Computed values

HSE06+D3 run on defect chalcopyrite CdIn2Te4 finished: volume of the conventional unit cell = 469.1 Å³, number of atoms in the cell = 14
r²SCAN run on hexagonal Lu3Ni8Al (space group P63/mmc) finished: volume of the conventional unit cell (Z = 2) = 333.6 Å³
r²SCAN run on tetragonal La4CoRu3Si4 (space group P-4m2) finished: volume of the conventional unit cell = 254.3 Å³, number of atoms in the cell = 12, volume per atom = 21.19 Å³
SevenNet-l3i5 (machine-learned potential) run on monoclinic SnSe2O6 (space group P21/c) finished: volume of the conventional unit cell (18 atoms) = 287.8 Å³